DFT results

1. InGaTe$_{3}$ [C2/m, No. 12]: DFT-r2SCAN unit-cell volume 638.3 Å³, number of formula units Z 4, volume per atom 31.92 Å³
2. YAlIn$_{2}$F$_{8}$ [P$\bar{1}$, No. 2]: PET-MAD-S 1.6 (machine-learned potential) cell volume (Z = 1) 187.5 Å³
3. PtPdSe$_{4}$ [C2/m, No. 12]: HSE06+D3(BJ) volume of the conventional unit cell 225.5 Å³, number of atoms in the cell 12
4. rock-salt VN: DFT-PBEsol conventional cell volume 67.73 Å³, number of atoms in the cell 8
5. Ga5SbAs4 [R3m]: DFT-PBE unit cell volume (hexagonal axes) 750.6 Å³, number of formula units Z 3
6. CoNi$_{2}$P [I$\bar{4}$, No. 82]: r²SCAN+rVV10 cell volume (Z = 8) 339.2 Å³
7. Na$_{3}$AuO [Pm$\bar{3}$m, No. 221]: DFT-r2SCAN conventional cell volume 93.05 Å³, number of atoms in the cell 5
8. Hf$_{2}$Zr$_{2}$TiN$_{5}$ [R$\bar{3}$m, No. 166]: WC unit-cell volume (hexagonal axes) 337.7 Å³, number of formula units Z 3
9. MoSiP$_{3}$O$_{11}$ [R$\bar{3}$c, No. 167]: r²SCAN+U conventional cell volume (hexagonal axes, 192 atoms) 2492 Å³, volume per atom 12.98 Å³
10. LaAgFe$_{2}$O$_{6}$ [R32, No. 155]: DFT-r2SCAN unit cell volume (hexagonal axes, Z = 3) 329.7 Å³
11. B$_{6}$As$_{5}$Sb [Pm, No. 6]: DFT-HSE06 unit cell volume 171.2 Å³, number of atoms in the cell 12
12. Mg$_{3}$VN$_{2}$Se$_{2}$ [P2$_{1}$/c, No. 14]: r²SCAN+rVV10 cell volume V (Z = 4) 483.8 Å³
13. Pb$_{2}$TiSnO$_{6}$ [R3m, No. 160]: DFT-PBE volume of the conventional unit cell (hexagonal axes) 403.4 Å³, number of formula units Z 3, volume per atom 13.45 Å³
14. Co$_{2}$Pt$_{3}$Ni$_{2}$ [R3m, No. 160]: EAM (force field) volume of the unit cell (hexagonal axes, Z = 3) 267.6 Å³, volume per atom 12.74 Å³
15. layered LiNbO$_{2}$: DFT-r2SCAN unit cell volume (8 atoms) 76.16 Å³, volume per atom 9.520 Å³
16. SrCaNi$_{4}$ [F$\bar{4}$3m, No. 216]: DFT-r2SCAN unit cell volume 379.2 Å³, number of formula units Z 4
17. PrNiTeO6 [P21/c]: DFT-r2SCAN volume of the conventional unit cell (36 atoms) 459.0 Å³, volume per atom 12.75 Å³
18. CsLaS$_{2}$ [P6$_{3}$/mmc, No. 194]: r²SCAN+rVV10 unit cell volume 257.6 Å³, number of formula units Z 2
19. Pt$_{4}$Au$_{5}$ [I4/mmm, No. 139]: EAM (force field) conventional cell volume 308.4 Å³, number of formula units Z 2
20. TiRuGe$_{2}$O$_{8}$ [Imm2, No. 44]: DFT-PBE volume of the unit cell (24 atoms) 247.6 Å³
21. PdInO$_{2}$ [P6$_{3}$/mmc, No. 194]: DFT-r2SCAN unit cell volume (8 atoms) 112.0 Å³
22. Au$_{3}$Ag [Cmmm, No. 65]: EAM (force field) cell volume 134.5 Å³, number of formula units Z 2
23. Cr$_{6}$N [P$\bar{3}$1m, No. 162]: DFT-PBEsol unit cell volume 73.67 Å³, number of atoms in the cell 7
24. Ti$_{4}$O$_{7}$ [P$\bar{1}$, No. 2]: DFT (LDA) conventional cell volume 221.8 Å³, number of formula units Z 2
25. KAsSe2 [Cc]: DFT-r2SCAN cell volume 1022 Å³, number of formula units Z 8
26. Cd2MnI2Cl4 [C2/m]: rVV10 unit cell volume 524.9 Å³, number of atoms in the cell 18
27. Na2AgPO4 [I-42m]: DFT-r2SCAN unit cell volume (Z = 2) 217.6 Å³
28. BaPbSc$_{4}$O$_{8}$ [F$\bar{4}$3m, No. 216]: DFT-r2SCAN volume of the unit cell 827.5 Å³, number of formula units Z 4, volume per atom 14.78 Å³
29. C9H11MnN9O2 [C2/c]: r²SCAN+rVV10 unit cell volume 1225 Å³, number of atoms in the cell 128
30. Pb$_{2}$SnSe$_{4}$ [Ama2, No. 40]: DFT-PBE volume of the conventional unit cell (Z = 4) 867.8 Å³, volume per atom 30.99 Å³
31. Na$_{2}$Pt$_{3}$Sb [R$\bar{3}$m, No. 166]: DFT-r2SCAN conventional cell volume (hexagonal axes, Z = 3) 339.5 Å³
32. cristobalite-like BPO$_{4}$: DFT-r2SCAN conventional cell volume 126.1 Å³, number of atoms in the cell 12, volume per atom 10.51 Å³